Computed values

At the DFT-r2SCAN level, LaIr2SnSb (space group P4/nmm, tetragonal) shows a volume of 22 Å³/atom.
At the DFT-r2SCAN level, V6InGa (space group P4/mmm, tetragonal) shows a volume of 15 Å³/atom.